[PBEsol+DMFT] MoMgZn2 (P4/mmm): coefficient of the T-linear term in the electronic heat capacity = 5.180 mJ/(mol K²)